Computed values

Task: estimate the DFT (r2SCAN) result for ZnMg4La in P-62m, #189.
Answer: real part of the dielectric constant at a wavelength of 633 nm -13 and imaginary part of the dielectric constant at a wavelength of 633 nm 21

Task: estimate the DFT (r2SCAN) result for ZrPo in P6_3/mmc, #194.
Answer: real part of the dielectric constant at a wavelength of 633 nm 1.7 and imaginary part of the dielectric constant at a wavelength of 633 nm 20

Task: estimate the DFT (r2SCAN) result for InCu2Zr2 in P4/mbm, #127.
Answer: real part of the dielectric constant at a wavelength of 633 nm 5.9 and imaginary part of the dielectric constant at a wavelength of 633 nm 25

Q: What does DFT (r2SCAN) give for SnRu5Ta2B2 in P4/mbm, #127?
A: The real part of the dielectric constant at a wavelength of 633 nm is 19 and the imaginary part of the dielectric constant at a wavelength of 633 nm is 25.

Task: estimate the DFT (r2SCAN) result for Cu3AgAl2 in C2/c.
Answer: real part of the dielectric constant at a wavelength of 633 nm -9.1 and imaginary part of the dielectric constant at a wavelength of 633 nm 19

Task: estimate the DFT (r2SCAN) result for Y2AlSn in Amm2.
Answer: real part of the dielectric constant at a wavelength of 633 nm 6.4 and imaginary part of the dielectric constant at a wavelength of 633 nm 14

Task: estimate the DFT (r2SCAN) result for TaZr2B6 in P6/mmm, #191.
Answer: real part of the dielectric constant at a wavelength of 633 nm -0.62 and imaginary part of the dielectric constant at a wavelength of 633 nm 15

Q: What does DFT (r2SCAN) give for GaMoTi in I4/mmm, #139?
A: The real part of the dielectric constant at a wavelength of 633 nm is -0.87 and the imaginary part of the dielectric constant at a wavelength of 633 nm is 26.